We ran DFT (r2SCAN) on the (001) surface of Li4Ca2MgSi2N6 (space group C2/m) (ending in Li2Si over N, from the bulk band edges) and found that its surface ionization energy is 3.61 eV.

When the rhombohedral CdAlSbTe(11-20) surface (space group No. 160) (CdAlSbTe termination above CdAlSbTe, from the bulk band edges) is calculated with hybrid DFT (HSE06), the surface ionization energy is 5.37 eV.

We ran r²SCAN+rVV10 on the tetragonal In2SiTe(110) surface (space group No. 122) and found that its surface ionization energy is 4.97 eV.

When the (100) surface of CaBi2Ta2O9 (space group Cmc21) is calculated with DFT (r2SCAN), the surface ionization energy is 7.58 eV.

When the tetragonal Nb2RuPtSn2(101) surface (space group No. 122) (Pt termination above NbSn and Ru, from the bulk band edges) is calculated with hybrid DFT (HSE06), the surface ionization energy is 4.94 eV.

When the cubic CaCu3O4(111) surface (space group No. 223) (Cu3O4 termination above Ca, from the bulk band edges) is calculated with DFT (r2SCAN), the surface ionization energy is 5.47 eV.

When the (100) surface of Zn2Si2As3P (space group C2) (ending in half a plane of As over ZnSi, from the bulk band edges) is calculated with hybrid DFT (HSE06), the surface ionization energy is 5.72 eV.

When a film, in (110) orientation, of Ga2PAs (≈10 Å thick, As → Sb substitution at the outermost As sites) is calculated with SOGGA, the ionization energy is 4.59 eV.

When the orthorhombic silver aluminium oxide(010) surface (O termination above AgAl, from the bulk band edges) is calculated with DFT (r2SCAN), the surface ionization energy is 6.56 eV.

When the orthorhombic Y3Sc2InN6(010) surface (space group No. 65) (slab thickness = 14.2 Å) is calculated with DFT-PBEsol, the surface ionization energy is 3.43 eV.

We ran DFT (r2SCAN) on the cubic Sr6NbO8(111) surface (space group No. 225) (a half-occupied layer of Sr termination above O, from the bulk band edges) and found that its surface ionization energy is 2.45 eV.

When the orthorhombic Sb2Te2S(010) surface (space group No. 62) (Sb2Te2S termination above Sb2Te2S, from the bulk band edges) is calculated with hybrid DFT (HSE06), the surface ionization energy is 4.69 eV.

We ran r²SCAN+rVV10 on the trigonal GeAsTe3(10-13) surface (space group No. 162) (Te termination above Te, a half-occupied layer of Ge, Te, As, Te and Te, from the bulk band edges) and found that its surface ionization energy is 4.77 eV.

When the triclinic C18H12Dy2O14(110) surface (space group No. 2) (H (out of HO) termination above O (out of HO), a half-occupied layer of H, H (out of HO), O (out of HO) and 2 C, from the bulk band edges) is calculated with r²SCAN+rVV10 (remark: 4f levels left out), the surface ionization energy is 6.92 eV.

We ran EV93 on the trigonal Hg2Zn2SeTe3(11-20) surface (space group No. 156) (slab thickness = 6.6 Å) and found that its surface ionization energy is 5.07 eV.

When the monoclinic YMoN3(001) surface (space group No. 15) (N termination above 2 N, from the bulk band edges) is calculated with DFT (r2SCAN), the surface ionization energy is 6.84 eV.